Compound & Space group & Case & Theory & Remark & Result \\
\hline
IrSi64 & P-43m & - & DFT-HSE06 & - & calculated spin-resolved band gap (one channel) 0.58 eV \\
Cu2 S2 Se2 Si1 Zn1 & C2 & point defect P_Si & DFT-HSE06 & - & (+1/0) CTL above the VBM 1.35 eV; (+1/0) CTL below the CBM 0.71 eV; (0/-1) CTL above the VBM 1.53 eV; (0/-1) CTL below the CBM 0.52 eV \\
B4 Nb1 W2 & Immm & - & DFT-r2SCAN & - & absorptive part of the interband relative permittivity at 3 eV 11; absorptive part of the interband relative permittivity at 5 eV 11 \\
Ga1 La2 Si1 & Amm2 & - & DFT-r2SCAN & - & ħω_p 2.66 eV; root-mean-square Fermi velocity 3.90 ×10⁵ m/s; ρλ 29.8 ×10⁻¹⁶ Ω m²; lowest free-carrier plasma energy 1.77 eV; max. plasma freq. 3.65 eV; product of bulk resistivity and mean free path (ρ0λ) along the optimal axis 16.6 ×10⁻¹⁶ Ω m² \\
Li1 Rb1 S3 U1 & Cmcm & - & r²SCAN+rVV10 shifted to the HSE06 gap & - & calculated onset–gap separation (E_onset − E_gap) 0.13 eV; direct absorption onset at α = 10 μm⁻¹ 3.00 eV; linear absorption coefficient (direct transitions, 589 nm) 0.00 per μm; theoretical maximum power conversion efficiency of a 0.5 μm thick solar cell from direct absorption 6.7 % \\
Ba1 Ge1 In2 Pd1 & I4mm & - & DFT-HSE06 & - & calculated energy band gap 0.0 eV \\
C₁₉H₁₅ClN₂O & P1̄ & - & r²SCAN+rVV10 & - & closest C–H contact distance 1.08 Å; closest C–N contact distance 1.29 Å; nearest-neighbour C–C distance 1.36 Å; closest C–O contact distance 1.36 Å; nearest-neighbour N–N distance 1.36 Å; closest C–Cl contact distance 1.74 Å \\
N2 Pb1 Si1 Ti4 & P2/m & - & MACE-MPA-0 (machine-learned potential) & - & volume 14 Å^3/atom \\
Mg1 Sn2 Sr1 Zn1 & I4̄m2 & - & DFT-r2SCAN & - & colour parameter L* 80; color coordinate a* -5; CIE b* 2; CIELAB chroma C* 5 \\
Bi2 O6 Ru1 Sc1 & P4/mmm & - & DFT-r2SCAN & - & volume 13 Å^3/atom \\
Au1 Ge1 Tb1 & P6₃mc & p-type carriers & r²SCAN+SOC & The undoped crystal's own electrons and holes change the coefficient by 10 μV/K or more up to 10²⁰ per cm³ at 300 K, up to 10²⁰ at 600 K and up to 10²⁰ at 900 K, and the second set's often at heavier doping and lower temperature too. Those values, of which some even have their sign reversed, hang on the overlap, and on giving electrons and holes the same relaxation time. r2SCAN can close a real gap. In the DFT code and without spin-orbit coupling, HSE06 gives these bands no gap & Seebeck coefficient α for a doping density of 1e+18/cm³ at 300 K -32 uV/K; Seebeck coefficient α for a doping density of 1e+19/cm³ at 300 K -31 uV/K; Seebeck coefficient α for a doping density of 1e+20/cm³ at 300 K -14 uV/K; Seebeck coefficient α for a doping density of 1e+21/cm³ at 300 K 15 uV/K \\
Ni3Cu on amorphous HfO2 & - & - & r²SCAN with HSE06 band edges & a learned potential made the glass; doubtful & hole Schottky barrier 3.62 eV \\